DFT results

PBEsol gives a Pb dopant on a Li site in MgLi₃ [Pm3̄m] (substitution level 1/24) a mean distance from the doped site to its 12 nearest neighbours of 3.038 Å and a change in volume per atom of -0.499 %.